Simulation summary

Ag2HgGeSeS3 in Cm, #8 by r2SCAN+rVV10 -> volume of the conventional unit cell (16 atoms) 373.6 Å³
Sc2Te in I4/mmm, #139 by r2SCAN -> unit cell volume 271.8 Å³, number of formula units Z 4, volume per atom 22.65 Å³
V4NiZn in P4/mmm, #123 by HSE06 -> cell volume V (Z = 1) 76.21 Å³
Ti8C3N2 in C2/m by r2SCAN+D3(BJ)-ATM -> unit cell volume (26 atoms) 309.8 Å³, volume per atom 11.91 Å³
HgSO4 in Pmn21, #31 by optB88-vdW -> unit cell volume (Z = 2) 157.2 Å³
Cd3Hg3Se5Te in P3m1, #156 by LDA -> conventional cell volume (12 atoms) 350.4 Å³
CrCuAl in P4/nmm, #129 by r2SCAN -> conventional cell volume 73.73 Å³, number of formula units Z 2
NbVMoSi6 in P2 by PET-MAD-S 1.6 (machine-learned potential) -> unit-cell volume 120.4 Å³, number of atoms in the cell 9, volume per atom 13.37 Å³
MnInF6 in P-1, #2 by r2SCAN+U -> volume of the unit cell 107.7 Å³, number of formula units Z 1, volume per atom 13.46 Å³
Ge2Si3C5 in P3m1 by PBEsol -> unit cell volume (10 atoms) 110.5 Å³, volume per atom 11.05 Å³
RbCuAlN2 in P-4m2, #115 by PBE -> conventional cell volume 86.10 Å³, number of formula units Z 1
HfNbRu2 in P4/mmm, #123 by r2SCAN -> unit cell volume (Z = 1) 65.08 Å³
Fe2Co3Pt3 in P-4m2, #115 by PBE -> unit cell volume 104.9 Å³, number of atoms in the cell 8
fluorite-type SrCl2 in Fm-3m by r2SCAN+rVV10, at 300 K with vibrations -> cell volume (Z = 4) 342.7 Å³
CsCl-type ScP by rSCAN -> unit cell volume 34.97 Å³, number of formula units Z 1
NaCaCoH6 in F-43m, #216 by PET-OMat-S+D3(BJ) (machine-learned potential) -> unit cell volume (Z = 4) 323.7 Å³
HfNiTi2Si4 in Pm by PBEsol -> conventional cell volume 118.1 Å³, number of atoms in the cell 8
fluorite-type LaH2 by PBE -> unit cell volume 181.0 Å³, number of atoms in the cell 12, volume per atom 15.09 Å³
AgPoI in P4/nmm, #129 by r2SCAN+rVV10 -> unit cell volume 219.7 Å³, number of atoms in the cell 6
Na2CoSnO4 in C2/m, #12 by CHGNet 0.3.0 (machine-learned potential) -> volume of the conventional unit cell 189.5 Å³, number of atoms in the cell 16
Mg7Co2O9 in Cmmm, #65 by r2SCAN+U -> volume of the conventional unit cell 675.4 Å³, number of formula units Z 4
Sr2InN in Cmcm by r2SCAN -> volume of the conventional unit cell (Z = 4) 417.9 Å³
BaNi2Ir in R-3m by r2SCAN -> cell volume (hexagonal axes) 248.8 Å³, number of atoms in the cell 12
ordered SnS0.5Te0.5 in P4/mmm, #123 by PBE -> volume of the conventional unit cell (4 atoms) 117.2 Å³
EuNiZnAl2 in Fmm2, #42 by HSE06 -> cell volume V 381.1 Å³, number of formula units Z 4
CsKNaP in P-3m1, #164 by r2SCAN -> volume of the unit cell (8 atoms) 280.1 Å³, volume per atom 35.01 Å³
Ni2Te in Cmcm, #63 by LDA -> unit cell volume (Z = 4) 194.4 Å³
Cs2Ga2As2O in C2/m, #12 by revPBE0 -> unit cell volume (14 atoms) 390.2 Å³, volume per atom 27.87 Å³
KRaVS4 in P21/m by r2SCAN+rVV10 -> conventional cell volume (14 atoms) 396.9 Å³, volume per atom 28.35 Å³
GdScBi in I4/mmm, #139 by r2SCAN -> cell volume V (12 atoms) 334.0 Å³
CaSiTeO6 in P312, #149 by PET-MAD-S 1.6 (machine-learned potential) -> volume of the unit cell (9 atoms) 106.9 Å³
Al3PAs2 in P3m1 by PET-MAD-S 1.6 (machine-learned potential) -> cell volume (Z = 1) 132.6 Å³